Compound & Space group & Theory & Result \\
\hline
Ga₃AlN₄ & P3m1, #156 & PBE & conventional cell volume 91.85 Å³; number of formula units Z 1; volume per atom 11.48 Å³ \\
tetragonal yttrium oxychloride & P4/nmm, #129 & PBEsol & conventional cell volume (6 atoms) 98.13 Å³ \\
Zr₄V₄W₃Re & C2/m, #12 & PET-OMat-S (machine-learned potential) & conventional cell volume (24 atoms) 420.7 Å³ \\
Zr₂Rh & P6₂22, #180 & r2SCAN & conventional cell volume 356.8 Å³; number of atoms in the cell 18; volume per atom 19.82 Å³ \\
HfOS (hafnium oxysulfide) & R3̄m, #166 & r2SCAN+rVV10 & conventional cell volume (hexagonal axes) 296.5 Å³; number of atoms in the cell 18 \\
YIr₂B₂C & I4/mmm, #139 & r2SCAN & conventional cell volume 150.0 Å³; number of atoms in the cell 12 \\
AuSnSb & F4̄3m, #216 & PET-OMat-S (machine-learned potential) & conventional cell volume (12 atoms) 321.0 Å³ \\
Ta₄ReWMn₂ & Pmm2, #25 & PBEsol & conventional cell volume (8 atoms) 121.0 Å³ \\
GeO₂ (germanium dioxide) & I4₁/amd, #141 & revTPSS & conventional cell volume 130.1 Å³; number of atoms in the cell 12 \\
Sr2AuP & Fm-3m & r2SCAN & conventional cell volume 424.9 Å³; number of atoms in the cell 16 \\
ScZr₄In₅ & P4/mmm, #123 & PET-OMat-S (machine-learned potential) & conventional cell volume (Z = 1) 222.8 Å³ \\
W₂O₂I₇Br & P1, #1 & r2SCAN+rVV10 & conventional cell volume 364.8 Å³; number of atoms in the cell 12 \\
CuInGe₂O₆ & R3, #146 & MACE-MPA-0 (machine-learned potential) & conventional cell volume (hexagonal axes, 30 atoms) 336.5 Å³ \\
Cs₂LuScS₄ & R3̄m, #166 & HSE06 & conventional cell volume (hexagonal axes, 24 atoms) 646.1 Å³ \\
HfMn₆Ge₆ & P6/mmm, #191 & PBE & conventional cell volume 183.8 Å³; number of formula units Z 1 \\
ordered Si₀.₅Ge₀.₅O₂ & Cmmm, #65 & r2SCAN & conventional cell volume (12 atoms) 102.5 Å³ \\